Simulation summary

NiRhIr2 in I-4m2; r2SCAN; resistivity × MFP, worst axis: 9.80 ×10⁻¹⁶ Ω m²; current spin polarization: -6 %
CaCo$_2$Ga$_5$ in Immm, No. 71; r2SCAN; resistivity × MFP, worst axis: 15.1 ×10⁻¹⁶ Ω m²
MnY3C3 in Cmcm; r2SCAN; resistivity × MFP, worst axis: 49.7 ×10⁻¹⁶ Ω m²
Ta$_2$NbRh in P4/mmm, No. 123; r2SCAN; resistivity × MFP, worst axis: 13.4 ×10⁻¹⁶ Ω m²
Pd$_5$Pt$_2$Ga$_3$ in C2/m, No. 12; r2SCAN; resistivity × MFP, worst axis: 32.8 ×10⁻¹⁶ Ω m²
Sr$_2$Au$_3$ZnSb$_4$ in P$\bar{4}$m2, No. 115; r2SCAN+rVV10; resistivity × MFP, worst axis: 225 ×10⁻¹⁶ Ω m²
TaW6Mo in P4/mmm; r2SCAN; resistivity × MFP, worst axis: 13.0 ×10⁻¹⁶ Ω m²
Zr$_2$Au$_3$Ga in Fmmm, No. 69; r2SCAN; resistivity × MFP, worst axis: 30.2 ×10⁻¹⁶ Ω m²
Ba$_3$Al$_2$SnSi in Imm2, No. 44; r2SCAN; resistivity × MFP, worst axis: 457 ×10⁻¹⁶ Ω m²
V$_4$FeRu$_3$ in Pmmm, No. 47; r2SCAN; resistivity × MFP, worst axis: 11.8 ×10⁻¹⁶ Ω m²; current spin polarization: -24 %
BaGa2Al in Pnma; r2SCAN; resistivity × MFP, worst axis: 70.4 ×10⁻¹⁶ Ω m²
Ca3IrGa2 in Pnma; r2SCAN; resistivity × MFP, worst axis: 70.9 ×10⁻¹⁶ Ω m²
SrPd2As2 in P4/mmm; r2SCAN; resistivity × MFP, worst axis: 23.9 ×10⁻¹⁶ Ω m²
Y2ScNi9 in R-3m; r2SCAN; resistivity × MFP, worst axis: 20.0 ×10⁻¹⁶ Ω m²; current spin polarization: 4 %
ZrIrIn5 in P4/mmm; r2SCAN; resistivity × MFP, worst axis: 27.3 ×10⁻¹⁶ Ω m²
Ca$_3$AgIn in Cmcm, No. 63; r2SCAN; resistivity × MFP, worst axis: 23.8 ×10⁻¹⁶ Ω m²
Ir2PdZn8 in Immm; r2SCAN; resistivity × MFP, worst axis: 30.1 ×10⁻¹⁶ Ω m²
Sc2Mg in C2/m; r2SCAN; resistivity × MFP, worst axis: 45.8 ×10⁻¹⁶ Ω m²
FeNiRh in I4mm, No. 107; r2SCAN; resistivity × MFP, worst axis: 12.0 ×10⁻¹⁶ Ω m²; current spin polarization: 83 %
La$_2$Rh$_2$Ga in Cmce, No. 64; r2SCAN; resistivity × MFP, worst axis: 20.3 ×10⁻¹⁶ Ω m²
La3Au3Zn in C2/m; r2SCAN; resistivity × MFP, worst axis: 25.7 ×10⁻¹⁶ Ω m²
RhIrAl$_2$ in P4/mmm, No. 123; r2SCAN; resistivity × MFP, worst axis: 20.4 ×10⁻¹⁶ Ω m²
Hf$_2$Nb$_4$C$_3$S$_3$ in C2/c, No. 15; r2SCAN; resistivity × MFP, worst axis: 47.2 ×10⁻¹⁶ Ω m²
Sc2Pt4ZnSi3 in P-4m2; r2SCAN; resistivity × MFP, worst axis: 22.8 ×10⁻¹⁶ Ω m²